First-principles data

Cd2Sn2S3Te (P3m1, trigonal) | PBE+D3(BJ) | cell volume V 234.8 Å³ | number of atoms in the cell 8
trigonal Te (P3_121, trigonal) | PBE+D3 | cell volume V 100.1 Å³ | number of atoms in the cell 3
Rb2SrCaP2 (P-4m2, tetragonal) | hybrid DFT (HSE06) | cell volume V 211.3 Å³ | number of atoms in the cell 6
TiMoAl4 (Amm2, orthorhombic) | DFT (PBEsol) | cell volume V (12 atoms) 182.7 Å³
HfZrO4 (Pc, monoclinic) | PET-MAD-S 1.6 (machine-learned potential) | cell volume V (12 atoms) 135.0 Å³
CoB4O6F2 (P-3) | r²SCAN+U+rVV10 | cell volume V (13 atoms) 116.7 Å³
Pd2Mn2PtNi2 (Amm2, orthorhombic) | DFT (r2SCAN) (remark: not the ground state) | cell volume V 382.7 Å³ | number of atoms in the cell 28
MgNi2P (Pnma) | DFT (PBEsol) | cell volume V 199.2 Å³ | number of formula units Z 4
NiC2N2S2 (P-1, triclinic) | r²SCAN+rVV10 | cell volume V 109.5 Å³ | number of formula units Z 1
HfTe4 (P4/mcc) | DFT (r2SCAN) | cell volume V 323.9 Å³ | number of atoms in the cell 10
WRu3 (I4/mmm, tetragonal) | MACE-MPA-0 (machine-learned potential) | cell volume V (8 atoms) 115.9 Å³
Ti2V4CN5 (P3m1, trigonal) | DFT (r2SCAN) | cell volume V (Z = 1) 108.3 Å³ | volume per atom 9.027 Å³
ZrTiOSe (P-6m2, hexagonal) | DFT (r2SCAN) | cell volume V 118.0 Å³ | number of formula units Z 2
YAu4Cu2 (I4/mmm) | PET-OMAD-S (machine-learned potential) | cell volume V 238.9 Å³ | number of atoms in the cell 14 | volume per atom 17.06 Å³
In2AlSb3 (I-4m2) | DFT (PBEsol) | cell volume V (12 atoms) 393.0 Å³
KLiHgS2 (I-4m2) | DFT (PBEsol) | cell volume V (Z = 2) 225.5 Å³